Simulation summary

Calculations on Tl$_4$InTe$_3$ (#140) with r²SCAN+rVV10 yield a G-modulus of 15 GPa and a Young's modulus of 40 GPa.
With r2SCAN, we obtain for BaZn2Si2 (I4/mmm) a density ρ of 5.27 g/cm3, an energy above the convex hull of competing phases of -15 meV/atom, a cohesive energy (E$_{coh}$) of 3.22 eV/atom and a density of states at the Fermi level of 0.16 per eV per atom.
With r²SCAN+rVV10, we obtain for an atomically thin sheet of C (#69) (layer number N = 1) an energy of cleavage of 0.37 J m⁻².
With PBEsol, we obtain for CuInTe$_2$ (#122) (pressurized to 1.5 GPa) a dilatation ΔV/V of -2.717 %.
Calculations on TiRuAgAl (#119) with PET-OMat-S (machine-learned potential) yield a Voigt–Reuss–Hill shear modulus of 28.88 GPa, an E$_{VRH}$ of 81.58 GPa, a C$_{11}$ of 181.6 GPa, a C$_{12}$ of 176.9 GPa, a C$_{13}$ of 114.2 GPa and a C$_{33}$ of 224.7 GPa.
With r²SCAN+rVV10, we obtain for SrLuCuCoO5 (P4mm) a maximum atomic magnetic moment μ$_{max}$ of 2.56 μB, a J$_s$ of 0.00 T and an E(lowest non-FM order) − E(FM) of -200 meV per magnetic atom.
Calculations on WRuN (#129) with PBEsol yield a calculated bandgap of 0.00 eV.
Calculations on Na2Pd2Sn (R-3m) with r2SCAN yield a mean atomic volume of 20.4 Å^3/atom.